[r2SCAN+rVV10] AuCdFrS2 [Cmme, orthorhombic]: cell volume (20 atoms) = 566.0 Å³
[PBEsol] HfTi3 [P63/mmc, hexagonal]: unit-cell volume = 143.8 Å³, number of formula units Z = 2, volume per atom = 17.97 Å³